crystal, space group, method, conventional cell volume [Å³], number of formula units Z, volume per atom [Å³]
Si3Ge3N8, #5, PBE, 298.1, 2, 10.65